Simulation summary

When Sb11Sn in P3m1, No. 156 is calculated with r2SCAN+rVV10, the reflectance (450 nm) is 77 %, the reflectance (550 nm) is 77 %, the reflectance (633 nm) is 73 % and the reflectance (650 nm) is 72 %.

We ran r²SCAN on Co2AlGe in P4/mmm and found that its reflectance (450 nm) is 46 %, its reflectance (550 nm) is 43 %, its reflectance (633 nm) is 39 % and its reflectance (650 nm) is 39 %.

We ran r²SCAN on Co4Si2Ti in P4_2/mnm, No. 136 and found that its reflectance (450 nm) is 55 %, its reflectance (550 nm) is 62 %, its reflectance (633 nm) is 59 % and its reflectance (650 nm) is 59 %.

When YbRhGe in Pnma is calculated with r²SCAN, the reflectance (450 nm) is 42 %, the reflectance (550 nm) is 44 %, the reflectance (633 nm) is 51 % and the reflectance (650 nm) is 51 %.

When Ti3Zn in I4/mmm, No. 139 is calculated with r²SCAN, the reflectance (450 nm) is 53 %, the reflectance (550 nm) is 58 %, the reflectance (633 nm) is 60 % and the reflectance (650 nm) is 59 %.

When Ga2IrSc2 in P4/mbm, No. 127 is calculated with r²SCAN, the reflectance (450 nm) is 47 %, the reflectance (550 nm) is 47 %, the reflectance (633 nm) is 46 % and the reflectance (650 nm) is 47 %.

We ran r2SCAN+rVV10 on AsLa6S2Se3 in C2/m, No. 12 and found that its reflectance (450 nm) is 20 %, its reflectance (550 nm) is 13 %, its reflectance (633 nm) is 18 % and its reflectance (650 nm) is 26 %.

We ran r²SCAN on AsCaPt3 in I4mm, No. 107 and found that its reflectance (450 nm) is 55 %, its reflectance (550 nm) is 51 %, its reflectance (633 nm) is 54 % and its reflectance (650 nm) is 55 %.

When AgIn8Y2 in P4/mmm, No. 123 is calculated with r²SCAN, the reflectance (450 nm) is 68 %, the reflectance (550 nm) is 70 %, the reflectance (633 nm) is 73 % and the reflectance (650 nm) is 73 %.

When Ni4S in P-421c is calculated with r²SCAN, the reflectance (450 nm) is 48 %, the reflectance (550 nm) is 50 %, the reflectance (633 nm) is 49 % and the reflectance (650 nm) is 48 %.

We ran r²SCAN on InMg5Pt4 in P4/mmm, No. 123 and found that its reflectance (450 nm) is 64 %, its reflectance (550 nm) is 71 %, its reflectance (633 nm) is 73 % and its reflectance (650 nm) is 74 %.

We ran r²SCAN on Hf2ReRh in Fm-3m and found that its reflectance (450 nm) is 43 %, its reflectance (550 nm) is 53 %, its reflectance (633 nm) is 58 % and its reflectance (650 nm) is 59 %.

When B4Ru4Sc in I4_1/acd, No. 142 is calculated with r²SCAN, the reflectance (450 nm) is 54 %, the reflectance (550 nm) is 56 %, the reflectance (633 nm) is 57 % and the reflectance (650 nm) is 57 %.

When RuTa3W2 in P4/mmm, No. 123 is calculated with r²SCAN, the reflectance (450 nm) is 55 %, the reflectance (550 nm) is 58 %, the reflectance (633 nm) is 60 % and the reflectance (650 nm) is 59 %.

When Ca6PtAu5 in Cmmm is calculated with r²SCAN, the reflectance (450 nm) is 47 %, the reflectance (550 nm) is 57 %, the reflectance (633 nm) is 46 % and the reflectance (650 nm) is 47 %.

We ran r²SCAN on Ag3Au4Ga in Immm, No. 71 and found that its reflectance (450 nm) is 58 %, its reflectance (550 nm) is 77 %, its reflectance (633 nm) is 83 % and its reflectance (650 nm) is 84 %.